Simulation summary

r²SCAN predicts that the palladium silver phosphide Pd$_{5}$AgP (P4/mmm) has an average linear CTE at 100 K of 9.5 ppm/K, an average linear CTE at 200 K of 12.4 ppm/K, an average linear CTE at 300 K of 13.2 ppm/K, an average linear CTE at 400 K of 13.5 ppm/K, an average linear CTE at 500 K of 13.7 ppm/K and an average linear CTE at 700 K of 13.8 ppm/K. r²SCAN predicts that Hf5Si3 (P63/mcm) has an average linear CTE at 1000 K of 7.9 ppm/K and an average linear CTE at 1300 K of 8.0 ppm/K. r²SCAN gives AgCuCdSiS4 (I-4) an average linear CTE at 1000 K of 9.2 ppm/K and an average linear CTE at 1300 K of 9.3 ppm/K. r2SCAN+U gives Ca5VO6 (C2/m) an average linear CTE at 100 K of 4.0 ppm/K, an average linear CTE at 200 K of 9.1 ppm/K, an average linear CTE at 300 K of 11.1 ppm/K, an average linear CTE at 400 K of 11.9 ppm/K, an average linear CTE at 500 K of 12.4 ppm/K and an average linear CTE at 700 K of 12.8 ppm/K. r²SCAN predicts that titanium(II) sulfide (P$\bar{6}$m2) has an average linear CTE at 100 K of 3.0 ppm/K, an average linear CTE at 200 K of 7.0 ppm/K, an average linear CTE at 300 K of 8.5 ppm/K, an average linear CTE at 400 K of 9.2 ppm/K, an average linear CTE at 500 K of 9.5 ppm/K and an average linear CTE at 700 K of 9.8 ppm/K. r²SCAN gives Ti2Pd3 (Cmcm) an average linear CTE at 100 K of 8.6 ppm/K, an average linear CTE at 200 K of 11.1 ppm/K, an average linear CTE at 300 K of 11.7 ppm/K, an average linear CTE at 400 K of 12.0 ppm/K and an average linear CTE at 500 K of 12.1 ppm/K. r²SCAN gives cristobalite-type boron arsenate (I$\bar{4}$) an average linear CTE at 1000 K of 8.3 ppm/K and an average linear CTE at 1300 K of 8.5 ppm/K. r²SCAN gives δ-Ni$_{2}$Al$_{3}$ (P$\bar{3}$m1) an average linear CTE at 100 K of 4.2 ppm/K, an average linear CTE at 200 K of 8.3 ppm/K, an average linear CTE at 300 K of 9.8 ppm/K, an average linear CTE at 400 K of 10.4 ppm/K, an average linear CTE at 500 K of 10.7 ppm/K and an average linear CTE at 700 K of 11.0 ppm/K. r²SCAN predicts that Cu4SiP8 (I41/a) has an average linear CTE at 100 K of 7.5 ppm/K, an average linear CTE at 200 K of 10.7 ppm/K, an average linear CTE at 300 K of 12.0 ppm/K, an average linear CTE at 400 K of 12.6 ppm/K, an average linear CTE at 500 K of 12.9 ppm/K and an average linear CTE at 700 K of 13.1 ppm/K. r²SCAN predicts that Zr$_{3}$AlC$_{2}$ MAX phase (P6$_{3}$/mmc) has an average linear CTE at 1000 K of 8.0 ppm/K and an average linear CTE at 1300 K of 8.1 ppm/K. r²SCAN gives Heusler Co$_{2}$FeGe (Fm$\bar{3}$m) an average linear CTE at 100 K of 5.2 ppm/K, an average linear CTE at 200 K of 8.7 ppm/K, an average linear CTE at 300 K of 9.7 ppm/K, an average linear CTE at 400 K of 10.1 ppm/K, an average linear CTE at 500 K of 10.3 ppm/K and an average linear CTE at 700 K of 10.4 ppm/K. r²SCAN gives Mn$_{5}$SiB$_{2}$ (I4/mcm) an average linear CTE at 100 K of 4.3 ppm/K, an average linear CTE at 200 K of 8.8 ppm/K, an average linear CTE at 300 K of 10.9 ppm/K, an average linear CTE at 400 K of 11.8 ppm/K, an average linear CTE at 500 K of 12.3 ppm/K and an average linear CTE at 700 K of 12.9 ppm/K. r²SCAN predicts that ordered Sn$_{0.25}$Ge$_{0.75}$O$_{2}$ (Immm) has an average linear CTE at 1000 K of 8.0 ppm/K and an average linear CTE at 1300 K of 8.1 ppm/K. r²SCAN predicts that molybdenum mononitride (P6$_{3}$/mmc) has an average linear CTE at 200 K of 5.9 ppm/K, an average linear CTE at 300 K of 7.3 ppm/K, an average linear CTE at 400 K of 8.0 ppm/K, an average linear CTE at 500 K of 8.3 ppm/K, an average linear CTE at 700 K of 8.7 ppm/K and an average linear CTE at 1000 K of 9.0 ppm/K. r²SCAN gives manganese metal (I$\bar{4}$3m) an average linear CTE at 1000 K of 18.8 ppm/K. r²SCAN predicts that the barium zirconium nitride BaZrN$_{2}$ (P4/nmm) has an average linear CTE at 100 K of 5.0 ppm/K, an average linear CTE at 200 K of 6.9 ppm/K, an average linear CTE at 300 K of 7.8 ppm/K, an average linear CTE at 400 K of 8.3 ppm/K, an average linear CTE at 500 K of 8.6 ppm/K and an average linear CTE at 700 K of 8.8 ppm/K. r²SCAN predicts that the lanthanum chromium germanide LaCrGe$_{3}$ (P6$_{3}$/mmc) has an average linear CTE at 100 K of 10.9 ppm/K, an average linear CTE at 200 K of 14.5 ppm/K, an average linear CTE at 300 K of 15.4 ppm/K, an average linear CTE at 400 K of 15.7 ppm/K, an average linear CTE at 500 K of 15.9 ppm/K and an average linear CTE at 700 K of 16.1 ppm/K. r2SCAN+rVV10 predicts that W3MoS8 (P-6m2) has an average linear CTE at 1000 K of 7.8 ppm/K and an average linear CTE at 1300 K of 7.9 ppm/K. r²SCAN gives zinc-blende ZnS (F$\bar{4}$3m) an average linear CTE at 1000 K of 8.2 ppm/K and an average linear CTE at 1300 K of 8.3 ppm/K.